- glassy HfSiO (atomic ratio Hf:Si:O = 16.7:16.7:66.7), Ruᵢ center, site-averaged, EF at VBM, referenced to hcp Ru: r2SCAN (remark: the same calculation in HSE06 failed its lab check; a learned potential made the glass) ΔEf (charge state +3) -1.97 eV, ΔEf (charge state +2) -0.97 eV, ΔEf (charge state +1) 1.23 eV, ΔEf (charge state 0) 4.01 eV
- Sc4ZrCd5 [P4/mmm]: PBEsol DOS within ~0.2 eV of EF 1.071 states/eV per atom, VRH shear modulus G 35.02 GPa, modulus of elasticity (Hill average) 91.79 GPa, elastic constant C11 99.65 GPa, elastic constant C12 70.44 GPa, elastic constant C13 72.36 GPa
- ZrCuSiAs-type LaZnAsO [P4/nmm, #129], C_As center, in the growth environment that most promotes this defect: r2SCAN with HSE06 band edges (remark: further charges may be stable) midgap formation energy 2.50 eV
- LiThPt₂Ga₂ [P3̄m1, #164]: r2SCAN Th 6d projected DOS at the Fermi level (states/eV per Th atom) 0.79, Th 5f projected DOS at the Fermi level (states/eV per Th atom) 0.22, Pt 5d projected DOS at the Fermi level (states/eV per Pt atom) 0.24, Ga 4s projected DOS at the Fermi level (states/eV per Ga atom) 0.041, Ga 4p projected DOS at the Fermi level (states/eV per Ga atom) 0.58
- C₁₀H₂₀O₂Si [P1̄, #2]: r2SCAN+rVV10 elastic stiffness constant C24 0.2 GPa, elastic stiffness constant C25 1.0 GPa, elastic stiffness constant C26 0.3 GPa, elastic stiffness constant C34 0.8 GPa, elastic stiffness constant C35 -0.8 GPa, elastic stiffness constant C36 -1.4 GPa
- SrCaGe₂O₆ [C2/c, #15]: r2SCAN shifted to the HSE06 gap refractive index at 589 nm for light polarized at 33° to a 1.73, refractive index along the b axis at 589 nm 1.75, n at 589 nm along the indicatrix axis 41° from the crystallographic c axis 1.77
- Ag₆Au₅Sb [Immm, #71]: r2SCAN average interband ε₂ between 800 and 2500 nm 52
- CaCrTeO₆(0001) surface [P3̄1c, #163], top layer a half-occupied layer of Ca, then 3 O, from the bulk band edges: HSE06 surface ionization potential (IP) 5.95 eV
- La2GaNiO6 [R-3]: HSE06 net magnetic moment μ 0.10 μ_B/atom
- Sb₂Te [Cmcm, #63], Sb-121 Moessbauer spectrometry: r2SCAN+rVV10 site-averaged isomer shift δIS (rel. to InSb) -3.24 mm/s
- P6/mmm YCu5(11-21) on P21/c Pt5Se4(001): r2SCAN+rVV10 work of interfacial separation 2.27 J m-2, minimum interfacial distance 2.38 angstrom, CPD -1.41 eV
- YbCu4Cd [F-43m], (110) surface, ending in half a plane of Cu over YbCu2Cd: r2SCAN electron work function 4.07 eV
- B-Ta₂O₅ [C2/c, #15], Ga_Ta center, in the growth environment that most promotes this defect: r2SCAN with HSE06 band edges (remark: further charges may be stable) midgap formation energy 1.40 eV
- Cs₂NaMoF₆ [Fm3̄m, #225]: HSE06 largest unsigned sphere-projected magnetic moment among molybdenum sites 1.75 Bohr magnetons
- NaGeSb [P63mc], +1% biaxial strain in the (0001) plane: vdW-DF-cx volume per atom 28.5 Å3/atom
- NaMnInF₆ [P4₂nm, #102]: r2SCAN+U electric field gradient (EFG) Vzz at sodium nuclei 0.61 ×10²¹ V/m², quadrupole asymmetry parameter for sodium 0.83, Na quadrupolar coupling magnitude 1.54 MHz, highest zero-field quadrupole resonance frequency of the Na nuclei 0.853 MHz, electric field gradient (EFG) Vzz at manganese nuclei 2.09 ×10²¹ V/m², quadrupole asymmetry parameter for manganese 0.20